Calculated properties

compound	symmetry	theory	states at the Fermi level per eV per atom of its element (Ni 3d)	states at the Fermi level per eV per atom of its element (Cu 3d)	states at the Fermi level per eV per atom of its element (Al 3p)
NiCuAl	Cmcm	r²SCAN	0.28	0.077	0.23